Computed values

With DFT-r2SCAN, we obtain for orthorhombic Pt2TiSi (platinum titanium silicide) (Pnma) a volume of the conventional unit cell (16 atoms) of 243.0 Å³.

With DFT-r2SCAN, we obtain for orthorhombic RbCoC2N2 (Amm2) a volume of the conventional unit cell of 200.0 Å³ and a number of formula units Z of 2.

Calculations on tetragonal BaCu2Se2 (barium copper selenide) (I4/mmm) with DFT-r2SCAN yield a volume of the conventional unit cell (Z = 2) of 217.2 Å³.

With DFT-r2SCAN, we obtain for WMo2C3 (P-6m2) a volume of the conventional unit cell of 62.19 Å³ and a number of formula units Z of 1.

With r²SCAN0, we obtain for rhombohedral Y3K2BO4N2 (R-3m) a volume of the conventional unit cell (hexagonal axes) of 547.9 Å³, a number of formula units Z of 3 and a volume per atom of 15.22 Å³.

Calculations on trigonal Ti3ZrBi2P2 (titanium zirconium bismuth phosphide) (P3m1) with PET-OMat-S (machine-learned potential) yield a volume of the conventional unit cell of 158.4 Å³ and a number of atoms in the cell of 8.

With DFT-r2SCAN, we obtain for RhIrS3 (R-3) a volume of the conventional unit cell (hexagonal axes, 30 atoms) of 491.4 Å³.

Calculations on Sc2CSb (P63/mmc) with CHGNet 0.3.0 (machine-learned potential) yield a volume of the conventional unit cell of 148.2 Å³ and a number of formula units Z of 2.

Calculations on cubic Tm2O3 with DFT-r2SCAN yield a volume of the conventional unit cell (Z = 16) of 1120 Å³ and a volume per atom of 14.00 Å³.

With DFT-r2SCAN, we obtain for TiNb5CoNi5 (Imm2) a volume of the conventional unit cell of 335.6 Å³, a number of atoms in the cell of 24 and a volume per atom of 13.98 Å³.

With MACE-MPA-0 (machine-learned potential), we obtain for pyrochlore Ti2Lu2O7 a volume of the conventional unit cell (88 atoms) of 1010 Å³.

With mBEEF, we obtain for tetragonal LaAgN (lanthanum silver nitride) (P4/nmm) a volume of the conventional unit cell (Z = 2) of 147.1 Å³.